Calculated properties

monoclinic Nd₃Si₂O₈Cl (space group C2/c, No. 15); r²SCAN; single-crystal elastic constant C46: -0.8 GPa
half-Heusler BiPdGd, at a temperature of 600 K; r2SCAN+rVV10; phonon frequency below which 50% of the heat is carried: 52 cm-1; phonon frequency below which 90% of the heat is carried: 107 cm-1
Li4Co4RuSi (space group P2/m), (10-2) surface; GGA-PBEsol (remark: perhaps lowered by a distortion); surface formation energy: 1.2 J/m^2
RuPtNi2 (space group I-4m2); MACE-MPA-0 (machine-learned potential); B0: 255 GPa
monoclinic Al₃PtMg (space group P2₁/m, No. 11); r²SCAN; Drude plasma frequency: 5.39 eV; rms band velocity at the Fermi level: 7.31 ×10⁵ m/s; ρ·λ: 13.3 ×10⁻¹⁶ Ω m²; lowest Drude plasma frequency: 4.54 eV; largest intraband plasma frequency: 6.29 eV; electrical resistivity times electron mean free path (ρ·λ) for transport along the best axis: 10.1 ×10⁻¹⁶ Ω m²
barytocalcite BaCaC₂O₆(100) surface, O-terminated, with 2 O beneath; r²SCAN; surface formation energy: 0.4 J/m^2
orthorhombic Rb₂SeS₂ (space group Cmc2₁, No. 36); r2SCAN+rVV10; formation enthalpy: -1.0 eV per atom
trigonal InPd₃Zr₂ (space group P-3m1, No. 164); r²SCAN; formation enthalpy: -0.7 eV per atom